DFT (r2SCAN) predicts that amorphous Mg0.6Ni0.21Al0.19 (remark: a learned potential made the glass; this method failed its lab check) has a κ_tot(300 K) of 8.62 W/mK, a k_e (T = 300 K) of 7.94 W/mK and a vibrational thermal conductivity at 300 K of 0.68 W/mK.

DFT (r2SCAN) predicts that amorphous nickel-tungsten-boron (50 at.% Ni, 10 at.% W and 40 at.% B) (remark: a learned potential made the glass; this method failed its lab check) has a κ_tot(300 K) of 4.73 W/mK, a k_e (T = 300 K) of 4.04 W/mK and a vibrational thermal conductivity at 300 K of 0.69 W/mK.

DFT (r2SCAN) predicts that amorphous tungsten-zirconium (60 at.% W and 40 at.% Zr) (remark: a learned potential made the glass; this method failed its lab check) has a κ_tot(300 K) of 5.39 W/mK, a k_e (T = 300 K) of 4.87 W/mK and a vibrational thermal conductivity at 300 K of 0.52 W/mK.

DFT (r2SCAN) predicts that amorphous Ca60Al30Ga10 (remark: a learned potential made the glass; this method failed its lab check) has a κ_tot(300 K) of 3.30 W/mK, a k_e (T = 300 K) of 2.92 W/mK and a vibrational thermal conductivity at 300 K of 0.38 W/mK.

DFT (r2SCAN) predicts that amorphous Zr0.4Cu0.35Al0.15Ni0.1 (remark: a learned potential made the glass; this method failed its lab check) has a κ_tot(300 K) of 4.60 W/mK, a k_e (T = 300 K) of 4.03 W/mK and a vibrational thermal conductivity at 300 K of 0.57 W/mK.